Simulation summary

According to DFT-r2SCAN, FeSn2 has a volume change on forming from the elements of -13.20 %, a heat of formation of 17.88 kJ/mol, an energy above competing phases of 17.88 kJ/mol, a Young's modulus of 125.000 GPa, a bulk modulus of 75.5 GPa and a shear modulus of 51.1 GPa.
According to DFT-r2SCAN, NiSb3 alloyed with Co at 1 of 8 Ni positions and Al at 7 of 24 Sb positions (remark: it fails the test of stability) has a volume change on forming from the elements of -2.29 %, a heat of formation of -0.1507 eV/atom and an energy above competing phases of 0.1640 eV/atom.
According to DFT-r2SCAN, Au5Sn alloyed with Pt at 8 of 20 Au positions and In at 1 of 4 Sn positions (remark: it fails the test of stability) has a volume change on forming from the elements of -5.33 %, a heat of formation of -0.1212 eV/atom and an energy above competing phases of 0.1334 eV/atom.
According to DFT-r2SCAN, the PtZn phase has a volume change on forming from the elements of -4.80 %, a heat of formation of -122.0 kJ/mol, an energy above competing phases of -30 kJ/mol, a Young's modulus of 192 GPa, a bulk modulus of 197 GPa and a shear modulus of 72 GPa.